{"compound": "calcium arsenate", "space_group": "No. 12", "method": "DFT (r2SCAN)", "cell volume per atom [Å3/atom]": 13.5}
{"compound": "GdCeO2S", "space_group": "No. 156", "method": "r2SCAN shifted to the HSE06 gap", "direct absorption onset at α = 1 μm⁻¹ [eV]": 2.79, "calculated absorption threshold measured from the band-gap energy [eV]": 0.05, "direct absorption onset at α = 10 μm⁻¹ [eV]": 2.84, "optical absorption coefficient for vertical transitions at a wavelength of 589 nm [per μm]": 0.00, "theoretical maximum power conversion efficiency of a 0.5 μm thick solar cell from direct absorption [%]": 6.7}
{"compound": "PtBa3Ge3", "space_group": "No. 12", "method": "DFT (r2SCAN)", "electron occupation of the 4p subshell per germanium atom": 3.5, "Ge 4p-band center vs. EF (occupied states) [eV]": -2.02}
{"compound": "C6H18Si2Se", "space_group": "No. 15", "method": "PET-MAD-S 1.6+D3(BJ) (machine-learned potential)", "cell volume per atom [Å3/atom]": 10.1}
{"compound": "VMg2O3", "space_group": "No. 51", "method": "r2SCAN+U", "max. atomic moment [Bohr magnetons]": 2.16, "saturation magnetization [T]": 0.00, "energy of the lowest non-ferromagnetic order relative to the ferromagnetic state [meV per magnetic atom]": -307}
{"compound": "Ca2RhPdP2", "space_group": "Pmc21", "method": "DFT (r2SCAN)", "Drude plasma frequency [eV]": 2.60, "√⟨v_F²⟩ [×10⁵ m/s]": 3.34, "ρλ [×10⁻¹⁶ Ω m²]": 25.6, "ωp,min [eV]": 2.20, "ωp,max [eV]": 3.19, "best-axis ρλ [×10⁻¹⁶ Ω m²]": 18.7}
{"compound": "Pmc21 ScAlN2(010) [wurtzite (10-10)] on Pnma SrZrO3(001)", "method": "r2SCAN+rVV10 with HSE06 band edges", "Ev(ScAlN2) - Ev(SrZrO3) [eV]": 2.19, "Ec(ScAlN2) - Ec(SrZrO3) [eV]": 1.10}
{"compound": "(11-20)-oriented LuLiTe2 surface", "space_group": "No. 166", "system": "10.5-Å-thick slab", "method": "DFT-PBEsol", "surface EA [eV]": 3.79}